{"formula": "rhodium containing dissolved germanium at 850 kelvin", "xc": "r2SCAN", "Gibbs free energy of grain boundary segregation [eV]": -0.598, "E_seg,min [eV]": -0.888, "solute misfit volume [Å^3]": 0.306}